Calculated properties

r²SCAN with HSE06's shift predicts that amorphous Sn42In33Zn25 oxide (remark: a learned potential made the glass) has a RI at 633 nm of 2.084. r²SCAN predicts that Gd3YO6 in Cmc21 has a magnetic moment per atom of 0.00 Bohr magnetons per atom. r²SCAN+U gives ZnMnSi2O6 in No. 15 a Zn RMS displacement per axis at 298 K of 0.086 Å, a Mn RMS displacement per axis at 298 K of 0.084 Å, a Si RMS displacement per axis at 298 K of 0.067 Å and an O RMS displacement per axis at 298 K of 0.088 Å. r²SCAN+rVV10 gives GaSb3O6 in No. 2 a ρ of 5.51 g cm⁻³, a formation energy with respect to competing phases of 18 meV/atom and a cohesive energy (E_coh) of 4.46 eV atom⁻¹. r²SCAN+rVV10 predicts that Nb(110)/ZrO2(210) (polar orthorhombic hafnia structure) has a metal–substrate distance of 1.40 Å. HSE predicts that CaMnFeAs2 in No. 119 has a theoretical bandgap energy of 0.33 eV. HSE gives Sc2GeTe4 in No. 12 a theoretical smallest valence-to-conduction band separation at the same k-point of 1.24 eV. r²SCAN predicts that Zr2Ta4Al3C3 in C2/c has a 4d-projected local density of states at the Fermi level per eV per zirconium atom of 0.52, a 5d-projected local density of states at the Fermi level per eV per tantalum atom of 0.53, a 3p-projected local density of states at the Fermi level per eV per aluminum atom of 0.12 and a 2p-projected local density of states at the Fermi level per eV per carbon atom of 0.082. r²SCAN gives Eu6RuO12 in No. 148 a number of electrons in occupied 2p states per O atom of 4.8 and an occupied O 2p band centre relative to E_F of -2.48 eV. r²SCAN predicts that NiAs-type MgSe in No. 194 (600 K) has a 3rd-order/2nd-order force ratio in percent for thermal displacements with classical statistics of 25, a 4ph percentage of the scattering rate of heat-carrying modes of 16 and a wave-like tunneling share of κ_L in percent of 9. r²SCAN predicts that La2Co2SiC in No. 71 has a modulus of rigidity (G) of 33.9 GPa, a modulus of elasticity in tension of 91.3 GPa, a Poisson coefficient of 0.35, a ρ of 6.56 g cm⁻³, a bulk modulus of 95.8 GPa and a universal anisotropy index A^U of 2.3. AM05 gives AuIn2 in No. 225 (-1.6% uniaxial deformation along [111]) a lowest zone-center optical phonon frequency (negative if imaginary) of 120.9 cm⁻¹. r²SCAN gives Rh2O3(II)-type Fe2O3 in Pbcn a maximum altermagnetic splitting ΔE_max of 0.28 eV, an average AM spin splitting of 0.048 eV and an altermagnetic (AM) stabilisation energy ΔE = min(E_non-AM) − min(E_AM) of 63.2 meV per magnetic atom. r²SCAN gives MoMnCo in No. 74 a real part of the relative permittivity at 633 nm of 4.1 and an imaginary part of the dielectric constant at a wavelength of 633 nm of 33. r²SCAN predicts that Eu5Pt4 in No. 62 has a saturation magnetisation μ_0M_s of 1.80 T and a spin polarization at the Fermi level of 70 %. r²SCAN predicts that FeCo2CuN in No. 123 has a worst-axis resistivity scaling figure of merit ρ_0 × λ of 17.4 ×10⁻¹⁶ Ω m² and a spin polarization of the current of 16 %. r²SCAN gives Rb2FeF5 in P4/mmm (+3% uniaxial strain along [001]) a magnetic moment per atom of 0.00 Bohr magnetons per atom. r²SCAN+SOC gives ZrFe4Zn in No. 216 a Zr orbital magnetic moment (spin quantization axis along a) of -0.020 μB and a Fe orbital magnetic moment (spin quantization axis along a) of 0.044 μB. r²SCAN with HSE06 band edges predicts that the Zn_Cu defect in Cu2ZnSnS4 in No. 82 (Wyckoff position 2c at (0, 0.5, 0.25), growth conditions giving the defect its lowest formation energy) (remark: further charges may be stable) has a defect formation energy of the +1 charge state for E_F at the valence band edge of -0.22 eV and a defect formation energy of the 0 charge state for E_F at the valence band edge of 1.07 eV. r²SCAN predicts that LaRh2B2O in No. 139 has a volume of 12.7 Å3/atom. r²SCAN predicts that Mo5C2 in No. 15 (remark: metallic, and in good metals electrons carry most of the heat) has a bulk/shear modulus ratio of 2.36, a compressional wave velocity of 7.11 km/s, a shear sound velocity of 3.70 km/s, a v_m of 4.14 km/s, a characteristic Debye temperature Θ of 525 K and a theoretical minimum κ_L of 1.5 W/(m·K). PET-OMat-S (machine-learned potential) predicts that Cs3RbSe12 in No. 1 has an enthalpy of formation of -0.55 eV atom⁻¹. r²SCAN predicts that Cu4Au2Al in No. 65 has a volume of 14.2 Å3/atom. r²SCAN predicts that CdZnSi2P4 in No. 82 has an energy above hull (E_hull) of 14 meV/atom, a cohesive energy (E_coh) of 3.51 eV atom⁻¹ and a ρ of 3.70 g cm⁻³. r²SCAN+rVV10 gives InTe(110) deposited on BaAgP(10-12), fit 4 (remark: this method failed a lab check: work of separation) an ideal work of separation (W_sep) of 1.09 J/m2. r²SCAN predicts that Na4TlIn3O8 in No. 166 has a Na RMS displacement per axis at 0 K of 0.062 Å, a Tl RMS displacement per axis at 0 K of 0.029 Å, an In RMS displacement per axis at 0 K of 0.033 Å and an O RMS displacement per axis at 0 K of 0.056 Å. r²SCAN predicts that SrRhAsO6 in P312 has an elastic modulus c11 of 246 GPa, an elastic modulus c12 of 124 GPa, an elastic modulus c13 of 59.8 GPa, an elastic modulus c33 of 126 GPa, an elastic modulus c44 of 42.3 GPa and an elastic modulus c15 of 19.2 GPa. phonons alone in r²SCAN, at 300 K gives ScTi2N3 in No. 12 (spin-orbit: if heavy) a phonon contribution to the electrical resistivity at 300 K of 23.54 micro-ohm cm and an electron λ_mfp (300 K, r2SCAN, any SOC correction applied) of 4.5 nm. r²SCAN+rVV10 predicts that Ba6Ge2NH in No. 14 has an average Bader charge of Ba of 1.15 e, an average Bader charge of Ge of -2.14 e, an average Bader charge of N of -1.84 e and an average Bader charge of H of -0.76 e. HSE06 with spin-orbit coupling where it matters, over all directions gives LaCuTeS in No. 14 an effective mass of electrons of 0.40 m_e. DFT-LDA predicts that Au5Tl in No. 65 has a volume of 17.7 Å3/atom. r²SCAN predicts that the 99Ru Mössbauer spectrum of Y12Ru3In2 in I4/mmm has an average isomer shift relative to Ru metal of 0.13 mm/s.